Simulation summary

## PrInTe2 [No. 166]
r2SCAN+rVV10 results
volume: 35 Å³/atom

## Lu2GeO5 [No. 14], absolute temperature 300 K
DFT-r2SCAN results
κL along a in a single 100 nm grain: 1.8 W/m·K
κL ∥ b (within one 100 nm grain): 2.5 W/m·K
lattice contribution to the thermal conductivity along c within one grain of size 100 nm: 2.2 W/m·K

## Ca2FeNi3Ge4 [P-4m2]
DFT-r2SCAN results
volume: 16 Å³/atom

## V5Co [P2/m]
DFT-HSE06 results
calculated band-gap energy: 0.0 eV

## Hg6Ge2O7 [No. 12]
DFT-r2SCAN results
convex hull distance ΔE_hull: 0.0 meV/atom
energy of cohesion: 2.95 eV atom⁻¹
volumetric mass density: 8.92 g/cm^3
ΔEf with SOC: -0.917 eV atom⁻¹

## WCo3Al2 [P4/mmm], (110) surface, 7.7 Å film
DFT (LDA) results
calculated band-gap energy: 0.0 eV

## K2NbF7 (potassium heptafluoroniobate(V)) [No. 14]
DFT-r2SCAN results
maximum phonon frequency: 634 cm⁻¹
highest Γ-point LO phonon wavenumber: 634 cm⁻¹
first moment of the normalized phonon density of states: 266 cm⁻¹
Debye temperature θD from the average phonon frequency: 511 K
largest phonon band gap: 28 cm⁻¹
phonon zero-point energy EZP: 49.6 meV/atom

## Hg3AsS4Cl [No. 186]
BEEF-vdW results
formation energy per atom: -0.2 eV atom⁻¹

## ThCr2Si2-type NdCo2Si2
DFT-r2SCAN results
Vzz(Co): -4.46 ×10²¹ V/m²
Co quadrupolar asymmetry parameter ηQ: 0.00
magnitude of the Co quadrupole coupling constant: 45.3 MHz
highest zero-field quadrupole resonance frequency of the Co nuclei: 9.71 MHz
Vzz(Si): 2.91 ×10²¹ V/m²
Si quadrupolar asymmetry parameter ηQ: 0.00

## Y5Si3/Si(100) interface, with interfacial Pd
DFT-r2SCAN results
interfacial energy: -0.04 J m⁻²

## SrMgRhCu [No. 160]
DFT-r2SCAN results
real part ε1 of the complex permittivity for 633 nm light: -2.3
imaginary part of the dielectric function at 633 nm: 13

## BaGa2Te4 [No. 97]
DFT-HSE06 results
calculated minimum direct band gap: 1.54 eV
calculated electronic band gap Eg with SOC included: 0.89 eV
calculated smallest direct gap including spin–orbit coupling (SOC): 1.52 eV

## Ba3Ta6Si4O26 [P-62m]
DFT-r2SCAN results
5p orbital population per Ba atom (occupied states): 5.9
VBM-referenced center of mass of the occupied Ba 5p partial DOS: -10.37 eV
5d orbital population per Ta atom (occupied states): 2.3
VBM-referenced center of mass of the occupied Ta 5d partial DOS: -3.64 eV
3p orbital population per Si atom (occupied states): 0.9
VBM-referenced center of mass of the occupied Si 3p partial DOS: -4.46 eV

## In3NPSb [No. 8], V_In× center (site 6 of 6), 36-atom host supercell
DFT-r2SCAN results
greatest distance moved by any host atom: 0.383 Å

## Ba3PtS2 [Immm], at 300 K
r2SCAN+rVV10 results
lattice thermal conductivity: 3.7 W/m·K
phonon thermal conductivity of the isotopically pure crystal: 3.7 W/m·K
lattice thermal conductivity at a grain size of 100 nm: 2.3 W/m·K
lattice thermal diffusivity: 3.0 mm²/s
heat capacity at constant volume (Cv): 1.24 MJ/(m³ K)
heat-capacity-weighted anharmonic phonon linewidth as a percentage of frequency: 1.5

## Fe2Ni5Pt4 [No. 12]
DFT-r2SCAN results
elastic stiffness C44: 107 GPa
elastic stiffness C55: 61.1 GPa
elastic stiffness C66: 107 GPa
elastic stiffness C15: -10.1 GPa
elastic stiffness C25: -2.5 GPa
elastic stiffness C35: 35.2 GPa